Calculated properties

- CsCl3 (space group R-3m): PET-OMat-S (machine-learned potential) V/N 51.2 Å^3/atom
- MgSiAs2 (space group Cm): DFT-r2SCAN calculated density 3.571 g/cc, mean distance to the closest neighbouring atom 2.388 angstrom, unit-cell edge length a 13.24 angstrom, unit cell dimension b 3.947 angstrom, c lattice constant 7.267 angstrom, cell angle beta (conventional cell) 98.00 °
- Y2GeO4(CO3) (space group P-1), absolute temperature 600 K: DFT-r2SCAN wavenumber below which modes carry 50% of the heat in a polycrystal with 100 nm grains 71 1/cm, wavenumber below which modes carry 90% of the heat in a polycrystal with 100 nm grains 260 1/cm
- Mg4PdAg (space group F-43m): DFT-r2SCAN interband ε2 at 0.5 eV 96, interband ε2 at 0.75 eV 48, interband ε2 at 1 eV 34, interband ε2 at 1.25 eV 33, interband ε2 at 1.5 eV 25, interband ε2 at 2 eV 16
- GdCu2Si2(100) slab (space group I4/mmm), 4.0 Å thick: PBEsol+SOC (remark: doubtful) DOS near EF (about ±0.2 eV) 0.615 states/eV per atom
- Pt2Ge–InAlP2(001) interface: DFT-r2SCAN interfacial energy 0.42 J m⁻²
- Ba2LaZrO6 (space group C2/m): DFT-r2SCAN number of 5p electrons per barium atom in filled states 5.9, centre of gravity of the occupied Ba 5p states with respect to the Fermi energy -10.60 eV, number of 5d electrons per lanthanum atom in filled states 1.3, centre of gravity of the occupied La 5d states with respect to the Fermi energy -2.01 eV, number of 4f electrons per lanthanum atom in filled states 0.3, centre of gravity of the occupied La 4f states with respect to the Fermi energy -1.03 eV
- SrLaCuRuO6 (space group Pc): DFT-r2SCAN electron DOS mass mde 2.0 m0, conduction-band effective DOS at 300 K 7.3e+19 cm^-3, splitting between the lowest CB and the next like-spin CB 0.10 eV, effective mass of a hole (m*h) 1.0 m0, density-of-states mass md* for holes 3.4 m0, effective DOS Nv (T = 300 K) 1.6e+20 cm^-3
- Fe6PtPd (space group Cm): DFT-PBEsol calculated band-gap energy 0.00 eV
- Sr2IrCd2 (space group C2/m): GAM DOS near EF (about ±0.2 eV) 0.522 states/eV per atom
- BaZn2Al6 (space group P4/mmm): DFT-r2SCAN Ba 5d contribution to N(EF) in states per eV per Ba atom 0.27, Zn 3d contribution to N(EF) in states per eV per Zn atom 0.010, Al 3p contribution to N(EF) in states per eV per Al atom 0.26
- TaNb2Ir (space group P4_2/mmc): DFT-r2SCAN Ta 5d contribution to N(EF) in states per eV per Ta atom 0.37, Nb 4d contribution to N(EF) in states per eV per Nb atom 0.50, Ir 5d contribution to N(EF) in states per eV per Ir atom 0.28
- Li3LaTe3 (space group R-3): r2SCAN+rVV10 1D u_rms(Li) at 298 K 0.154 angstrom, 1D u_rms(La) at 298 K 0.105 angstrom, 1D u_rms(Te) at 298 K 0.119 angstrom
- LaCuSe2 (space group P2_1/c): DFT-HSE06 calculated widest gap in the density of states around EF 1.800 eV, calculated HOMO-LUMO energy gap ΔEHL 1.800 eV
- amorphous Si3N4, In on Si's site, mean over sites: DFT-HSE06 (remark: this method failed its lab check in oxides; a learned potential made the glass; only 2 of 6 sites gave a value) effective on-site correlation energy U at charge -2 -0.50 eV
- CeHgF6 (space group Fm-3m): DFT-r2SCAN number of 5d electrons per cerium atom in filled states 1.1, occupied Ce 5d band center relative to the valence band maximum -2.65 eV, number of 4f electrons per cerium atom in filled states 0.8, occupied Ce 4f band center relative to the valence band maximum -1.62 eV, number of 5d electrons per mercury atom in filled states 9.9, occupied Hg 5d band center relative to the valence band maximum -3.23 eV